Simulation summary

When Ba3 Mg1 S4 in #221 is calculated with PET-OMAD-S (machine-learned potential) (remark: doubtful: the cell and its end members may not have kept one structure), the E<sub>mix</sub> (ref. MgS and BaS, both Fm-3m) is 206.7 meV/atom.